Simulation summary

r²SCAN predicts that PbZrO3 (lead zirconium oxide) in P2_1/m has a conventional cell volume of 140.0 Å³, a number of formula units Z of 2 and a volume per atom of 14.00 Å³.
PBE gives Cs2KNbSn5 intermetallic in Cmcm a cell volume of 1475 Å³ and a number of formula units Z of 4.
r2SCAN+D4+SOC gives Ga5SbAs4 in I-4m2 a cell volume V of 472.2 Å³ and a number of formula units Z of 2.
r2SCAN+rVV10 predicts that Bi3Te (bismuth telluride) in Pmm2 has a unit cell volume of 134.9 Å³ and a number of formula units Z of 1.